Calculated properties

crystal	symmetry	theory	opposite-spin valence band edge below the VBM [eV]	conduction band edge splitting ΔEc between spin channels [eV]
Rb2PuS3	C2/m	r²SCAN+rVV10	0.51	1.32